Simulation summary

r²SCAN predicts that Cs2Ge3In6Te14 in P-3m1, no. 164 has a magnetic moment of 0.00 μB/formula unit.
r²SCAN gives LiMg3(PO4)(P2O7) in Pnma a magnetic moment of 0.00 μB/formula unit.
GGA-PBEsol gives Cu5NiRh in Cm, no. 8 a magnetic moment of 0.21 μB/formula unit.
r²SCAN gives Rb3WH7 in Fmm2 a magnetic moment of 0.00 μB/formula unit.
r²SCAN gives CoIr2Sb in I4/mmm, no. 139 a magnetic moment of 2.17 μB/formula unit.
r²SCAN+rVV10 predicts that Bi3In in P4/nmm, no. 129 has a magnetic moment of 0.00 μB/formula unit.
WC predicts that Br2Cl4Cs2Mn in I4/mmm, no. 139 (remark: other calculations of this phase find no net moment) has a magnetic moment of 3.00 μB/formula unit.
HSE06+D3 gives ScSn2SbS6 in Pc a magnetic moment of 0.00 μB/formula unit.
r²SCAN+U+rVV10 predicts that Br9Rb3Ti2 in Cmc2_1, no. 36 has a magnetic moment of 2.00 μB/formula unit.
GGA-PBE predicts that MnRu in Pm-3m, no. 221 has a magnetic moment of 3.09 μB/formula unit.
MS2 predicts that ZrPt3 in R-3m has a magnetic moment of 0.00 μB/formula unit.
r²SCAN+rVV10 gives Nb2O7Rh in P4_2/mnm, no. 136 (remark: the magnetic order is undecided) a magnetic moment of 1.0 μB/formula unit.
r²SCAN+rVV10 predicts that Au2CsGa4Ru2 in I4/mmm, no. 139 has a magnetic moment of 0.00 μB/formula unit.
r²SCAN+rVV10 predicts that Cu3TaTe4 (copper tantalum telluride) in P3m1, no. 156 (remark: the magnetic order is undecided) has a magnetic moment of 0.45 μB/formula unit.
HSE gives K3NaO2 in P4_2/mcm, no. 132 a magnetic moment of 0.00 μB/formula unit.
LDA predicts that KS4SiYb in P2_1, no. 4 (remark: in its own antiferromagnetic order) has a magnetic moment of 0.00 μB/formula unit.
r²SCAN+rVV10 gives Ga2Rh3Th in P6/mmm, no. 191 a magnetic moment of 0.00 μB/formula unit.
r²SCAN+rVV10 gives Cd3Mg2O12P2Si in I4_1/acd, no. 142 a magnetic moment of 0.00 μB/formula unit.
GGA-PBE gives FeLi2N6Os in R-3, no. 148 a magnetic moment of 0.11 μB/formula unit.
r²SCAN+U gives CsF12Fe3K2 in Pmma, no. 51 a magnetic moment of 0.00 μB/formula unit.
r²SCAN gives Cu4NiS7Si2 in C2, no. 5 (remark: other calculations of this phase find no net moment) a magnetic moment of 1.96 μB/formula unit.
r²SCAN+U+rVV10 predicts that H2Mg5Ni2O8 in I4/mmm, no. 139 has a magnetic moment of 0.00 μB/formula unit.
r²SCAN predicts that Al2SiCN2 in P63mc has a magnetic moment of 0.00 μB/formula unit.
HSE predicts that CoPdNi2 in P4/mmm has a magnetic moment of 3.89 μB/formula unit.
r²SCAN gives Cu2InLa5 in I4/mcm, no. 140 a magnetic moment of 0.76 μB/formula unit.
r²SCAN gives Ta3C2 in R-3c a magnetic moment of 0.00 μB/formula unit.
r²SCAN predicts that Fe3O5 in Cmcm has a magnetic moment of 0.00 μB/formula unit.
r²SCAN predicts that NTiV2 in P4/nmm, no. 129 has a magnetic moment of 0.00 μB/formula unit.
r²SCAN gives BCdLiS3 in P3_1, no. 144 a magnetic moment of 0.00 μB/formula unit.
GGA-PBEsol predicts that Cu3S8Ti3 in R-3m, no. 166 has a magnetic moment of 0.00 μB/formula unit.
GGA-PBEsol predicts that Fe2WCSn in P4/mmm (remark: another spin order may be lower) has a magnetic moment of 3.45 μB/formula unit.
r²SCAN predicts that BaNiPaS3 in Cmcm, no. 63 has a magnetic moment of 0.00 μB/formula unit.